Computed values

DFT (r2SCAN) run on Sc2Ge [Pnma], (101)-oriented surface finished: r2SCAN E_ads(NH3, molecular) = -1.17 eV
DFT (r2SCAN) run on Ba9In4H [I4/m], (100)-oriented surface finished: r2SCAN E_ads(NH3, molecular) = -0.70 eV
DFT (r2SCAN) run on Y2Zn7Al [P4mm], (112)-oriented surface finished: r2SCAN E_ads(NH3, molecular) = -1.17 eV